When NbTiPbBaO6 (space group I4/mmm, no. 139) is calculated with MACE-MPA-0 (machine-learned potential), the volume of the conventional unit cell is 544.0 Å³ and the number of atoms in the cell is 40.
We ran r2SCAN+rVV10 on Ba3BiN (space group P63/mmc) and found that its unit cell volume is 335.0 Å³ and its number of atoms in the cell is 10.
When the Ni-Sn compound Ni7Sn (space group P-6m2, no. 187) is calculated with PBEsol, the unit-cell volume is 91.68 Å³ and the number of atoms in the cell is 8.
We ran PBEsol on MnVB6 (space group Cm) and found that its unit cell volume is 118.1 Å³ and its number of atoms in the cell is 16.
We ran r2SCAN+U on HgPuO4 (space group P21/c) and found that its volume of the unit cell is 198.8 Å³, its number of formula units Z is 2 and its volume per atom is 16.57 Å³.
When the iridium zinc boride IrZnB (space group Fdd2, no. 43) is calculated with PBE, the unit cell volume (Z = 16) is 606.7 Å³.
We ran MACE-MPA-0 (machine-learned potential) on the Sc-Au-Ag compound Sc2Au3Ag (space group P4mm, no. 99) and found that its unit cell volume (Z = 1) is 113.2 Å³.
When the Sc-Co-Zn compound Sc3Co2Zn9 (space group Immm, no. 71) is calculated with r2SCAN, the volume of the conventional unit cell is 431.2 Å³ and the number of formula units Z is 2.
When Sn2Si3Ge3 (space group Pm, no. 6) is calculated with GFN1-xTB (tight binding), the cell volume V is 200.7 Å³ and the number of atoms in the cell is 8.
When the calcium cobalt nickel silicide CaCoNiSi2 (space group I-4m2, no. 119) is calculated with SevenNet-0 (machine-learned potential), the unit cell volume is 151.6 Å³ and the number of atoms in the cell is 10.
When Sn15Cd16CrAs24P8 (space group P1, no. 1) is calculated with r2SCAN+rVV10, the unit cell volume is 1727 Å³ and the number of atoms in the cell is 64.
When the dysprosium iron germanide Dy3FeGe3 (space group C2/m, no. 12) is calculated with r2SCAN+rVV10, the conventional cell volume is 577.1 Å³ and the number of atoms in the cell is 28.
When MoSeTe (space group R3m, no. 160) is calculated with vdW-DF2, the cell volume V (hexagonal axes, 9 atoms) is 238.2 Å³.
When GdAg2 (space group I4/mmm) is calculated with r2SCAN, the unit cell volume is 130.5 Å³ and the number of formula units Z is 2.
When W2CSi (space group Pmm2) is calculated with HSE06, the unit cell volume (4 atoms) is 51.87 Å³.
When CoRh2Se4 (space group C2/m) is calculated with r2SCAN+rVV10, the volume of the unit cell is 255.8 Å³ and the number of formula units Z is 2.
We ran r2SCAN on the ytterbium copper silicide YbCu2Si2 (space group I4/mmm, no. 139) and found that its cell volume is 155.0 Å³ and its number of formula units Z is 2.
When the lanthanum palladium carbide La3PdC (space group C2/m, no. 12) is calculated with r2SCAN, the unit cell volume is 531.4 Å³, the number of formula units Z is 4 and the volume per atom is 26.57 Å³.
When Cu2BiScSe4 (space group Pmm2) is calculated with PBEsol, the unit-cell volume (Z = 1) is 202.4 Å³.
We ran r2SCAN+rVV10 on Ca4As2Te (space group I-42d) and found that its unit cell volume (28 atoms) is 744.5 Å³.
When the Ca-Rh-Sn compound Ca2Rh3Sn5 (space group Cmc21, no. 36) is calculated with r2SCAN, the unit-cell volume is 851.2 Å³ and the number of formula units Z is 4.
We ran PET-OMAD-S (machine-learned potential) on GaIn5Cu2P4S4 (space group I-42m, no. 121) and found that its unit-cell volume is 715.6 Å³ and its number of formula units Z is 2.
When Ni6CuAu5 (space group Pmm2) is calculated with PBEsol, the volume of the conventional unit cell (Z = 1) is 179.9 Å³ and the volume per atom is 14.99 Å³.
We ran r2SCAN+rVV10 on the Sc-Mg-In compound Sc3MgIn4 (space group I4/mmm, no. 139) and found that its unit-cell volume is 349.4 Å³ and its number of formula units Z is 2.
When PbSi3CGe3 (space group R3m, no. 160) is calculated with HSE06, the volume of the conventional unit cell (hexagonal axes, Z = 3) is 493.1 Å³.
When the gold scandium oxide Au3ScO6 (space group C2/m, no. 12) is calculated with r2SCAN, the unit-cell volume (Z = 2) is 271.4 Å³ and the volume per atom is 13.57 Å³.
We ran PBE+U on the rubidium sodium manganese oxide Rb2Na4Mn2O5 (space group P42/mnm, no. 136) and found that its volume of the conventional unit cell is 469.0 Å³ and its number of formula units Z is 2.
When BaSrTa2O7 (space group Cmcm) is calculated with r2SCAN+rVV10, the unit-cell volume is 625.7 Å³ and the number of atoms in the cell is 44.
When Ba3O4 (space group P21/c, no. 14) is calculated with r2SCAN, the conventional cell volume is 541.8 Å³ and the number of formula units Z is 4.
We ran HSE06 on YTiRu2 (space group P4/mmm) and found that its cell volume is 66.60 Å³, its number of atoms in the cell is 4 and its volume per atom is 16.65 Å³.
When CSi7 (space group Cm, no. 8) is calculated with GFN1-xTB (tight binding), the cell volume is 302.1 Å³ and the number of atoms in the cell is 16.
We ran PBE on the tantalum platinum boride Ta5PtB2 (space group I4/mcm, no. 140) and found that its unit cell volume (32 atoms) is 471.7 Å³.